First-principles data

Within r2SCAN with spin–orbit coupling, Ga1 Mn1 Mo1 O6 (P4$_{2}$nm) is found to have a m$_{orb}$(Mn) for M ∥ c of -0.016 μB, a m$_{orb}$(Mo) for M ∥ c of -0.039 μB, a manganese orbital moment m$_{orb}$ for S ∥ a of -0.018 μB and a molybdenum orbital moment m$_{orb}$ for S ∥ a of -0.030 μB.
Ti3 V1 (Fm$\bar{3}$m) was studied in r2SCAN with spin–orbit coupling, where its m$_{orb}$(V) for M ∥ b equals -0.023 μB and its V orbital magnetic moment (spin quantization axis along [1 0 $\bar{1}$]) equals -0.023 μB.
Within r2SCAN with spin–orbit coupling, Co3 Pd1 Sc4 (P4/mmm) is found to have a m$_{orb}$(Pd) for M ∥ c of 0.013 μB and a palladium orbital moment m$_{orb}$ for S ∥ a of 0.014 μB.
Within r2SCAN with spin–orbit coupling, TaFeNiRu (Pmmm) is found to have a m$_{orb}$(Ta) for M ∥ c of -0.020 μB.
Ag1 Cr1 Se2 (P6$_{3}$/mmc) was studied in r2SCAN with spin–orbit coupling, where its selenium orbital moment m$_{orb}$ for S ∥ a equals 0.002 μB.
Within r2SCAN with spin–orbit coupling, Cu2 Fe1 S8 Zr3 (R$\bar{3}$m) is found to have a m$_{orb}$(Fe) for M ∥ c of 0.017 μB and an iron orbital moment m$_{orb}$ for S ∥ a of 0.053 μB.
Within r2SCAN with spin–orbit coupling, B4 Mn2 Ta1 (Immm) is found to have a m$_{orb}$(Mn) for M ∥ b of 0.045 μB.
Within r2SCAN with spin–orbit coupling, Hg2MnF8 (C2/m) is found to have a m$_{orb}$(Mn) for M ∥ b of -0.022 μB.